Calculations on PaC$_{2}$ [I4/mmm] with r²SCAN (remark: elastically unstable) yield a C$_{11}$ of 264 GPa, a C$_{12}$ of 168 GPa, a C$_{13}$ of 62.6 GPa, a C$_{33}$ of 655 GPa, a C$_{44}$ of -39.8 GPa and a C$_{66}$ of 109 GPa.